Calculated properties

- tetragonal Zr2MoSi2 [P4/mbm]: r2SCAN total spin moment 0.00 μB/formula unit
- orthorhombic SrInAlO4 [Cmcm]: r2SCAN total spin moment per formula unit 0.00 μB